## C14H10MnN6O4 (space group Cc)
r²SCAN+rVV10 results
hole mass (at 17° from a): 49 m_e

## TlMo2O2Cl7 (space group P-1)
r²SCAN+U+rVV10 results
elastic constant (C45): 1.7 GPa
elastic constant (C46): -1.2 GPa
elastic constant (C56): -3.9 GPa

## Pb2EuI6 (space group R-3m)
r²SCAN+rVV10 results
sizes of spin moments (with spin-orbit coupling, Eu): 6.88 μB
net spin moment (with spin-orbit coupling): 6.94 μB per formula unit

## K3MoN3 (space group Cmcm)
r²SCAN results
bulk modulus: 53 GPa

## Ag7Al3 (space group Pm)
r²SCAN results
mean interband ε2 from 800 to 2500 nm: 41

## Cs2LiGaAs2 (space group Ibam)
r²SCAN+rVV10 results
electrons per atom (filled shells, Cs 5p): 5.9
band centre from the valence band top (filled shells, Cs 5p): -9.55 eV
electrons per atom (filled shells, Ga 4s): 1.1
band centre from the valence band top (filled shells, Ga 4s): -6.34 eV
electrons per atom (filled shells, Ga 4p): 1.9
electrons per atom (filled shells, As 4s): 1.6

## Rb5Li6B11O22 (space group C2), at the r2SCAN geometry
G₀W₀@PBE results
calculated band gap: 7.49 eV

## Cu3TaTe4 (space group P-43m), V_Cu, growth conditions giving the lowest defect formation energy
r²SCAN+rVV10 with HSE06 band edges results
formation energy with Fermi level in mid gap: 0.32 eV

## Ca5Sn2As6 (space group Pbam), As on Sn's site
r²SCAN+rVV10 with HSE06 band edges results
unpaired electrons (charge +1): 0.00
unpaired electrons (charge 0): 1
unpaired electrons (charge -1): 0.00

## BaSi2-type BaGe2, (001) face, Ba-terminated, with 2 Ge beneath
r²SCAN results
outer atoms move out from slab middle (Ba): -0.21 Å

## MgCoGa (space group Pmmm)
r²SCAN results
states at the Fermi level: 0.019 per eV per atom

## ScIrZnGa (space group Pmn21)
r²SCAN results
density: 10.13 g/cm³
cohesive energy: 4.54 eV/atom
states at Fermi level: 0.311 per eV per atom